DFT results

At the GGA-PBEsol level, W8NbMo in P-1 shows a lowest zone-center optical phonon frequency (negative if imaginary) of 137.3 cm-1.

At the PET-OMat-S (machine-learned potential) level, Ag3CeBi2 in P-3m1 shows a lowest zone-center optical phonon frequency (negative if imaginary) of 45.32 cm-1.

According to r²SCAN, rhombohedral InAlO3 in R3c (-0.5% (0001) biaxial strain) has a lowest zone-center optical phonon frequency (negative if imaginary) of 152.5 cm-1, a direction-averaged optical dielectric constant of 3.826, a directionally averaged long-wavelength refractive index of 1.956 and a signed birefringence (n_ε − n_ω) of -0.057.

At the EAM (force field) level, Pt4Cu in I4/mmm shows a lowest zone-center optical phonon frequency (negative if imaginary) of 64.92 cm-1.

According to WC, RbSrAs in P4/nmm has a lowest zone-center optical phonon frequency (negative if imaginary) of 26.08 cm-1.

According to r²SCAN, CuAl2-type Zr2Ni ([110] axis strained by +2.25%, remaining dimensions unchanged) has a lowest zone-center optical phonon frequency (negative if imaginary) of 118.1 cm-1.

According to r²SCAN, orthorhombic HfTi2V6Mn3 in Immm (-3.6% (001) biaxial strain) has a lowest zone-center optical phonon frequency (negative if imaginary) of 138.2 cm-1.

According to rVV10, ZrPtSSe3 in Pm has a lowest zone-center optical phonon frequency (negative if imaginary) of 75.20 cm-1.

At the GGA-PBEsol level, CaMgSe2 in P4/mmm shows a lowest zone-center optical phonon frequency (negative if imaginary) of 72.27 cm-1, a direction-averaged optical dielectric constant of 6.619, a direction-averaged lattice contribution to the thermal conductivity at 300 K of 3.789 W/m-K, a κ_L (⊥ c, 300 K) of 3.948 W/m-K, a lattice contribution to the c-axis thermal conductivity at 300 K of 3.472 W/m-K and a directionally averaged lattice thermal conductivity at 300 K without isotope scattering of 3.855 W/m-K.

According to GGA-PBEsol, hexagonal LiGeSb in P63mc has a lowest zone-center optical phonon frequency (negative if imaginary) of 40.47 cm-1.

At the GFN1-xTB (tight binding) level, trigonal In5GaP5As in P3m1 (+1% (11-20) biaxial strain) shows a lowest zone-center optical phonon frequency (negative if imaginary) of 25.71 cm-1.

At the N12 level, trigonal In5AlAs3Bi3 in P3m1 shows a lowest zone-center optical phonon frequency (negative if imaginary) of 22.85 cm-1.

At the r²SCAN level, wurtzite MgO in P63mc shows a lowest zone-center optical phonon frequency (negative if imaginary) of 197.3 cm-1, a direction-averaged optical dielectric constant of 2.820, a directionally averaged long-wavelength refractive index of 1.679 and a signed birefringence (n_ε − n_ω) of 0.025. Experimentally, MgO (Fm-3m) has an electronic permittivity of 2.95 (table mostly at 300 K). Experimentally, MgO (periclase, Fm-3m) has a refractive index of 1.735 (at 589 nm).

According to PET-OMat-S (machine-learned potential), tetragonal MgAgZn2 in I-4m2 has a lowest zone-center optical phonon frequency (negative if imaginary) of 100.5 cm-1.

According to HSE, tetragonal WZnAl2 in I-4m2 (pressurized to 5 GPa) has a lowest zone-center optical phonon frequency (negative if imaginary) of 148.9 cm-1.

At the r²SCAN level, trigonal PdAuCoSn2 in P3m1 shows a lowest zone-center optical phonon frequency (negative if imaginary) of 75.24 cm-1.

At the r²SCAN level, tetragonal ZnTa2O6 (zinc tantalate) in P42/mnm shows a lowest zone-center optical phonon frequency (negative if imaginary) of 28.61 cm-1, a direction-averaged optical dielectric constant of 5.095, a directionally averaged long-wavelength refractive index of 2.257 and a signed birefringence (n_ε − n_ω) of 0.079.

At the r²SCAN level, rhombohedral Au3TaSSe3 in R3m shows a lowest zone-center optical phonon frequency (negative if imaginary) of 23.02 cm-1.

At the rVV10 level, trigonal Na2ThBr6 in P-31m shows a lowest zone-center optical phonon frequency (negative if imaginary) of 25.00 cm-1.

At the r²SCAN level, cubic Hf4PdPt3Ge4 in P-43m shows a lowest zone-center optical phonon frequency (negative if imaginary) of 97.33 cm-1.

According to r²SCAN, tetragonal TaCu in P4/nmm has a lowest zone-center optical phonon frequency (negative if imaginary) of 104.1 cm-1.

According to PET-MAD-S 1.6 (machine-learned potential), V2Pt3Ir3 in P-6m2 has a lowest zone-center optical phonon frequency (negative if imaginary) of 81.80 cm-1.

At the HSE level, Mg2SnGeN4 in I-4 shows a lowest zone-center optical phonon frequency (negative if imaginary) of 209.6 cm-1.

According to SevenNet-l3i5 (machine-learned potential), rhombohedral K2RbYI6 in R3 has a lowest zone-center optical phonon frequency (negative if imaginary) of 21.46 cm-1.